DFT results

| Compound | Symmetry | Case | Method | Result |
|---|---|---|---|---|
| Aem2 Ta3S2(010) on P-4m2 CdZnTe2(100) [zincblende (110)] | - | - | r2SCAN+rVV10 | shortest interatomic distance across the interface 2.46 Å; interface dipole Δ 0.204 eV |
| monoclinic NiV2S6 | #12 | - | r2SCAN+rVV10 | average volume of nickel atoms by Bader partitioning 11.4 Å³; average volume of vanadium atoms by Bader partitioning 8.3 Å³; average volume of sulfur atoms by Bader partitioning 20.9 Å³ |
| monoclinic ordered GaP0.5Sb0.25As0.25 | #8 | superlattice period 1 + 1 | GFN1-xTB (tight binding) | shear modulus (VRH average) 31.38 GPa; aggregate Young's modulus Y (VRH) 80.61 GPa; highest zone-center phonon frequency of the computed cell 306.2 1/cm; ν_VRH 0.284; Vickers hardness predicted by an empirical model 4.738 GPa; longitudinal sound speed in the polycrystalline material 4.763 km s⁻¹ |
| tetragonal Mg4TaPt5 | #123 | - | r2SCAN | electronic DOS at the Fermi energy 0.34 per eV per atom |